With DFT-r2SCAN, we obtain for the 4H-SiC/a-Ti₀.₆Hf₀.₄O₁.₄₅N₀.₃₆ interface (remark: a learned potential made the glass) a dielectric film density of 6.335 g/cm3 and an electronic contribution to the insulator's dielectric constant of 5.743.
Calculations on RbH₅P₂O₈ (C2/c, monoclinic) with DFT-r2SCAN yield a closest H–O contact distance of 1.00 Å, a closest P–O contact distance of 1.51 Å and a closest Rb–O contact distance of 2.90 Å.
Calculations on intermetallic CoNi₂IrAl₄ (Pmmm, orthorhombic) with DFT-r2SCAN yield a λ of 0.239 and an electron mean free path at 300 K of 13.61 nm.
Calculations on the thulium cobalt boride Tm₂Co₇B₃ (P6/mmm, hexagonal) with DFT-r2SCAN yield a closest Co–B contact distance of 2.03 Å, a nearest-neighbour Co–Co distance of 2.40 Å and a closest Tm–Co contact distance of 2.85 Å.
Calculations on the strontium manganese aluminum sulfide Sr₂MnAlS₅ (P1, triclinic) with DFT-r2SCAN yield a Mn 3d orbital occupancy per atom of 5.3, an occupied Mn 3d band center relative to the valence band maximum of -2.98 eV, an Al 3p orbital occupancy per atom of 1.7, a S 3p orbital occupancy per atom of 5.1 and an occupied S 3p band center relative to the valence band maximum of -2.33 eV.
Calculations on the (0001) surface of CaSc3V2Mo2C8 (P3m1) with DFT-PBEsol yield a surface energy of 1.8 J m-2.
Calculations on the (0001) surface of TiSnS2 (R-3m) with DFT-r2SCAN yield a surface energy of 0.3 J m-2.
With HSE06 with spin–orbit coupling, we obtain for holes in lanthanum tungsten oxide La₆WO₁₂ (R-3, rhombohedral) (remark: The holes are so heavy that they may hop rather than move in bands, which the calculation assumes) a highest power factor normalised by the relaxation time at 300 K of 16 ×10¹⁰ W/(m K² s), a highest power factor normalised by the relaxation time at 600 K of 17 ×10¹⁰ W/(m K² s) and a highest power factor normalised by the relaxation time at 900 K of 16 ×10¹⁰ W/(m K² s).
With DFT-PBEsol, we obtain for FePd8 (I4/mmm) (no spin) a calculated E_g of 0.0 eV.
Calculations on Ca9Ge3N2 (P-3m1) with DFT-r2SCAN yield a plasma energy ħω_p of 2.13 eV, a root-mean-square Fermi velocity of 3.08 ×10⁵ m/s, a ρλ of 37.2 ×10⁻¹⁶ Ω m², a minimum plasma frequency of 1.96 eV, a plasma frequency along the direction where it is highest of 2.21 eV and a ρλ product along the best axis of 34.0 ×10⁻¹⁶ Ω m².
With DFT-r2SCAN, we obtain for LiLa(CN₂)₂ (P2₁/m, monoclinic) a D_calc of 3.67 g/cm3, an energy relative to competing phases of -4 meV/atom and an E_coh per atom of 5.86 eV/atom.
Calculations on the vanadium manganese ruthenium silicide VMnRuSi (F-43m, cubic) with DFT-r2SCAN yield a 3d-projected local density of states at the Fermi level per eV per vanadium atom of 0.20, a 3d-projected local density of states at the Fermi level per eV per manganese atom of 0.28, a 4d-projected local density of states at the Fermi level per eV per ruthenium atom of 0.13 and a 3p-projected local density of states at the Fermi level per eV per silicon atom of 0.010.